| compound | space group | method | remark | energy relative to the composition-weighted average of Ag3SbS2Se2 and Ag3SbS2Te2 in their C2 forms [meV per atom] |
|---|---|---|---|---|
| Ag3SbS2TeSe | P1 | TPSSh | doubtful: it includes the strain energy of another functional's geometry | 2.347 |